| Formula | Symmetry | Theory | Remark | Enthalpy of mixing ΔH_mix with respect to pure Fm-3m aluminum and Fm-3m titanium [meV atom⁻¹] |
|---|---|---|---|---|
| gamma-TiAl | P4/mmm | EAM (force field) | doubtful: the cell and its end members may not have kept one structure | -409.3 |